AuZn (No. 51) by DFT (LDA) -> electronic density of states near the Fermi level (within about 0.4 eV) 0.236 states/eV per atom
Lu2Ge2O7 (P-1), O vacancy, site 2i at 0.04 0.9 0.64 by hybrid DFT (HSE06) (remark: further charges may be stable) -> E(+2/0) - E<sub>VBM</sub> 3.33 eV, E<sub>CBM</sub> - E(+2/0) 1.98 eV
arsenious oxide (1 0 0) (No. 33) by r2SCAN+rVV10 -> valence band maximum below the vacuum level 6.16 eV
Ti<sub>15</sub>Mn<sub>8</sub>Co<sub>8</sub>Ga (No. 216) by DFT (r2SCAN) -> modulus of rigidity 105 GPa, Young's modulus 269 GPa